| compound | symmetry | case | functional | remark | result |
|---|---|---|---|---|---|
| BaZnF4 | Cmc21, orthorhombic | interstitial Zn | r2SCAN with HSE06 band edges | further charges may be stable | (2+/0) thermodynamic transition level above the valence band edge 5.18 eV; (2+/0) thermodynamic transition level below the conduction band edge 1.96 eV |
| Sr2YAlTe5 | Cmc21, orthorhombic | Li atom occupying a Sr lattice site, Wyckoff position 4a (0, 0.12, 0.36) | r2SCAN+rVV10 with HSE06 band edges | - | (+/0) thermodynamic transition level above the valence band edge 0.15 eV; (+/0) thermodynamic transition level below the conduction band edge 1.61 eV; (0/-) thermodynamic transition level above the valence band edge 0.16 eV; (0/-) thermodynamic transition level below the conduction band edge 1.60 eV |
| KNb3O8 | Cmcm, orthorhombic | interstitial K | HSE06 | further charges may be stable | (+/0) thermodynamic transition level above the valence band edge 4.06 eV; (+/0) thermodynamic transition level below the conduction band edge 0.07 eV |
| HfZrO4 | Pc | Al on Hf's site next to interstitial H, an ordered alloy | PBE0 | - | (+/0) thermodynamic transition level above the valence band edge 0.90 eV; (0/2-) thermodynamic transition level above the valence band edge 4.79 eV |
| hexagonal La2O3 | P-3m1, trigonal | O vacancy adjacent to a Si atom occupying a La lattice site | HSE06 | - | (3+/2+) thermodynamic transition level above the valence band edge 3.79 eV; (3+/2+) thermodynamic transition level below the conduction band edge 1.52 eV; (2+/+) thermodynamic transition level above the valence band edge 4.01 eV; (2+/+) thermodynamic transition level below the conduction band edge 1.30 eV; (+/-) thermodynamic transition level above the valence band edge 4.64 eV; (+/-) thermodynamic transition level below the conduction band edge 0.67 eV |
| Ag2Ga2TeSe3 | C2 | Ag vacancy | HSE06 | - | (0/-) thermodynamic transition level above the valence band edge 0.04 eV; (0/-) thermodynamic transition level below the conduction band edge 1.33 eV |
| ordered Hf0.5Ti0.5O2 | P2/c, monoclinic | interstitial Hf | r2SCAN with HSE06 band edges | - | (4+/3+) thermodynamic transition level above the valence band edge 3.57 eV; (4+/3+) thermodynamic transition level below the conduction band edge 1.26 eV; (+/0) thermodynamic transition level above the valence band edge 4.06 eV; (+/0) thermodynamic transition level below the conduction band edge 0.77 eV |
| Y2SiO5 | P21/c | Mg on Y's site, site 4e at 0.03 0.13 0.23 | r2SCAN with HSE06 band edges | further charges may be stable | (0/-) thermodynamic transition level above the valence band edge 1.24 eV; (0/-) thermodynamic transition level below the conduction band edge 5.28 eV |
| Dy2O3 | Ia-3 | B on O's site | DD-RSH-CAM | further charges may be stable; 4f levels left out | (3+/2+) thermodynamic transition level above the valence band edge 4.67 eV; (3+/2+) thermodynamic transition level below the conduction band edge 2.24 eV; (2+/0) thermodynamic transition level above the valence band edge 5.37 eV; (2+/0) thermodynamic transition level below the conduction band edge 1.54 eV; (0/-) thermodynamic transition level above the valence band edge 5.42 eV; (0/-) thermodynamic transition level below the conduction band edge 1.49 eV |
| LaSeF | P63/mmc, hexagonal | N atom occupying a Se lattice site | r2SCAN with HSE06 band edges | - | (3+/+) thermodynamic transition level above the valence band edge 0.48 eV; (3+/+) thermodynamic transition level below the conduction band edge 2.14 eV; (+/-) thermodynamic transition level above the valence band edge 1.22 eV; (+/-) thermodynamic transition level below the conduction band edge 1.41 eV |
| theta-Al2O3 | - | Si atom occupying an Al lattice site adjacent to a Ga atom occupying an Al lattice site | HSE06 | - | (+/-) thermodynamic transition level above the valence band edge 5.79 eV; (+/-) thermodynamic transition level below the conduction band edge 0.78 eV |
| Ca3InP3 | Pnma | In vacancy | HSE06 | further charges may be stable | (3+/+) thermodynamic transition level above the valence band edge 0.32 eV; (3+/+) thermodynamic transition level below the conduction band edge 1.36 eV; (+/3-) thermodynamic transition level above the valence band edge 0.72 eV; (+/3-) thermodynamic transition level below the conduction band edge 0.95 eV |
| ordered MgBr0.5Cl1.5 | R-3m, rhombohedral | H at an interstitial site | HSE06 | further charges may be stable | (+/-) thermodynamic transition level above the valence band edge 3.83 eV; (+/-) thermodynamic transition level below the conduction band edge 2.69 eV |
| Sr5Ti2N6 | C2/c, monoclinic | Tm atom occupying a Sr lattice site, frac. coords [0.16, 0.38, 0.72], Wyckoff symbol 8f | r2SCAN with HSE06 band edges | further charges may be stable; 4f levels left out | (+/0) thermodynamic transition level above the valence band edge 2.22 eV; (+/0) thermodynamic transition level below the conduction band edge 0.37 eV |
| cubic SrTiO3 | Pm-3m | interstitial Sr | r2SCAN with HSE06 band edges | further charges may be stable; The perfect crystal gains by a distortion that a defect or a carrier set off in another calculation, so it is probably unstable at 0 K, and these numbers are for the undistorted form | (2+/+) thermodynamic transition level above the valence band edge 3.33 eV; (2+/+) thermodynamic transition level below the conduction band edge 0.00 eV; (+/0) thermodynamic transition level above the valence band edge 3.34 eV; (+/0) thermodynamic transition level below the conduction band edge 0.00 eV |
| Cu6As4S9 | P1 | interstitial Cu | HSE06 | - | (+/-) thermodynamic transition level above the valence band edge 0.56 eV; (+/-) thermodynamic transition level below the conduction band edge 0.55 eV |
| TiSi2O6 | C2/c, monoclinic | Mn atom occupying a Ti lattice site | HSE06 | - | (0/-) thermodynamic transition level above the valence band edge 2.69 eV; (0/-) thermodynamic transition level below the conduction band edge 2.53 eV; (-/2-) thermodynamic transition level above the valence band edge 4.37 eV; (-/2-) thermodynamic transition level below the conduction band edge 0.84 eV |
| wurtzite GaN | P63mc, hexagonal | Cr atom occupying a Ga lattice site | r2SCAN with HSE06 band edges | - | (3+/2+) thermodynamic transition level above the valence band edge 0.03 eV; (3+/2+) thermodynamic transition level below the conduction band edge 3.16 eV; (2+/+) thermodynamic transition level above the valence band edge 0.29 eV; (2+/+) thermodynamic transition level below the conduction band edge 2.91 eV; (+/0) thermodynamic transition level above the valence band edge 2.37 eV; (+/0) thermodynamic transition level below the conduction band edge 0.83 eV |
| zinc-blende InP | F-43m | Be on In's site next to Cd on In's site | HSE06 | the host may rearrange around Be_In–Cd_In(0) | (0/2-) thermodynamic transition level above the valence band edge 0.38 eV; (0/2-) thermodynamic transition level below the conduction band edge 0.97 eV |
| Na2PtH6 | Fm-3m, cubic | Li at an interstitial site | r2SCAN with HSE06 band edges | - | (+/0) thermodynamic transition level above the valence band edge 4.39 eV; (+/0) thermodynamic transition level below the conduction band edge 0.22 eV |
| In4Sn3O12 | P1, triclinic | Sn vacancy, Wyckoff position 1a (0.26, 0.08, 0.54) | r2SCAN with HSE06 band edges | further charges may be stable | (4+/3+) thermodynamic transition level above the valence band edge 0.74 eV; (4+/3+) thermodynamic transition level below the conduction band edge 2.00 eV; (3+/+) thermodynamic transition level above the valence band edge 0.84 eV; (3+/+) thermodynamic transition level below the conduction band edge 1.91 eV; (+/0) thermodynamic transition level above the valence band edge 1.65 eV; (+/0) thermodynamic transition level below the conduction band edge 1.10 eV |
| ordered ZnTe0.125Se0.875 | F-43m, cubic | Al atom occupying a Zn lattice site, 16e (0.13, 0.13, 0.13) | HSE06 | further charges may be stable | (+/0) thermodynamic transition level above the valence band edge 2.05 eV; (+/0) thermodynamic transition level below the conduction band edge 0.02 eV |
| ordered W0.5Mo0.5TeSe | P-6m2, hexagonal | N atom occupying a Te lattice site | HSE06 | - | (0/-) thermodynamic transition level above the valence band edge 0.78 eV; (0/-) thermodynamic transition level below the conduction band edge 0.28 eV |
| Sn(IO3)4 | P-1 | Ga on Sn's site | r2SCAN+rVV10 with HSE06 band edges | - | (0/-) thermodynamic transition level above the valence band edge 0.79 eV; (0/-) thermodynamic transition level below the conduction band edge 3.42 eV |
| Ge2As2Se5 | P-3m1, trigonal | Se vacancy, 2d (1/3, 2/3, z) with z = 0.41 | r2SCAN+rVV10 with HSE06 band edges | further charges may be stable; By its imaginary polar vibration the perfect crystal would distort at 0 K, and these numbers are for the undistorted form | (2+/0) thermodynamic transition level above the valence band edge 0.21 eV; (2+/0) thermodynamic transition level below the conduction band edge 0.53 eV |
| LaBiO4 | C2/c, monoclinic | Fe atom occupying a Bi lattice site | r2SCAN with HSE06 band edges | further charges may be stable | (+/0) thermodynamic transition level above the valence band edge 1.43 eV; (+/0) thermodynamic transition level below the conduction band edge 1.03 eV |
| Nb2P4O15 | P21, monoclinic | Mo atom occupying a Nb lattice site, Wyckoff position 2a (0.22, 0.98, 0.9) | r2SCAN with HSE06 band edges | Its formation energy is below zero at every Fermi level, so either the crystal takes up this defect in bulk, or a competing phase that would limit it isn't listed | (+/0) thermodynamic transition level above the valence band edge 2.79 eV; (+/0) thermodynamic transition level below the conduction band edge 2.55 eV; (0/-) thermodynamic transition level above the valence band edge 5.18 eV |
| Sr2Zr3O8 | C2/m, monoclinic | O vacancy, lattice site 4i, frac. coords [0.4, 0, 0.55] | HSE06 | further charges may be stable | (2+/+) thermodynamic transition level above the valence band edge 3.54 eV; (2+/+) thermodynamic transition level below the conduction band edge 1.96 eV; (+/0) thermodynamic transition level above the valence band edge 4.41 eV; (+/0) thermodynamic transition level below the conduction band edge 1.09 eV |
| ordered CuAlTe1.5S0.5 | C2, monoclinic | Cu vacancy | r2SCAN+rVV10 with HSE06 band edges | - | (0/-) thermodynamic transition level above the valence band edge 0.06 eV; (0/-) thermodynamic transition level below the conduction band edge 2.00 eV |
| Rb3Tl2I5 | C2/m | interstitial H | r2SCAN+rVV10 with HSE06 band edges | - | (+/0) thermodynamic transition level above the valence band edge 1.64 eV; (+/0) thermodynamic transition level below the conduction band edge 2.17 eV; (0/-) thermodynamic transition level above the valence band edge 1.80 eV; (0/-) thermodynamic transition level below the conduction band edge 2.01 eV |
| Na2PtSe2 | Cmc21 | Dy on Na's site, site 4a at 0 0.06 0 | r2SCAN with HSE06 band edges | further charges may be stable; 4f levels left out | (2+/+) thermodynamic transition level above the valence band edge 1.34 eV; (2+/+) thermodynamic transition level below the conduction band edge 0.48 eV; (+/0) thermodynamic transition level above the valence band edge 1.70 eV; (+/0) thermodynamic transition level below the conduction band edge 0.13 eV |
| MgO | Fm-3m | Ga on Mg's site next to Li on Mg's site | PBE0 | - | (+/0) thermodynamic transition level above the valence band edge 0.41 eV; (0/2-) thermodynamic transition level above the valence band edge 6.48 eV |